{"compound": "Ni2Sb2Sr", "space_group": "P4/nmm", "method": "r2SCAN meta-GGA", "reflectance dip wavelength [nm]": 440, "dip reflectivity R_dip [%]": 31}